Compound & Symmetry & System & Method & Remark & Result \\
\hline
Nb5Mo4Cu & P4/mmm & - & MACE-MPA-0 (machine-learned potential) & - & elastic constant C44 38.66 GPa; polycrystalline Poisson's ratio ν (Hill average) 0.365; polycrystalline longitudinal elastic wave velocity vl 5.820 km s⁻¹; speed of sound (shear waves, polycrystal) 2.680 km s⁻¹; ΘD (elastic) 352.4 K \\
ilmenite NaBiO3 & R-3 & at 300 K & r²SCAN & - & κL 5.2 W/(m K); isotopically pure κph 5.2 W/(m K); phonon thermal conductivity κph in grains of size 100 nm 3.4 W/(m K); lattice component of thermal diffusivity 2.2 mm²/s; isochoric heat capacity Cv 2.35 MJ/(m³ K); anharmonic phonon linewidth as a percentage of phonon frequency (weighted by heat capacity) 2.1 \\
intermetallic La₃RuAl₃Sn₂ & #189 & - & r²SCAN & - & incompressibility 68 GPa \\
Cs2FeCrS4 & Fddd & - & r2SCAN+rVV10 & - & largest local spin moment inside an integration sphere 3.21 μB \\
intermetallic Mg₁₄CuAl & #187 & - & r²SCAN & metallic, and in good metals electrons carry most of the heat & K/G 1.76; longitudinal wave velocity 6.05 km s⁻¹; transverse speed of sound 3.44 km s⁻¹; average elastic wave velocity vm 3.83 km s⁻¹; Debye temperature θD 413 K; glass limit of κ_lat 0.95 W/(m K) \\
intermetallic TiW₂Al₅ & #123 & uniaxial strain ε = +0.5% along [110] & EAM (force field) & - & E_strain 0.141 meV/atom; σ (uniaxial, tension positive) 0.504 GPa \\
ordered Ba₀.₅Sr₀.₅Al₂Se₂Te₂ & #21 & - & HSE12 & - & calculated electronic band gap 3.16 eV \\
intermetallic Co₂Ga₃ & #164 & - & r2SCAN+DMFT at 600 K with a fixed double counting & - & percentage of magnetic-ion-derived states at the poorer edge of the DMFT gap Eg, reported as 0 if Eg is zero or set by a wide band 0.00 % \\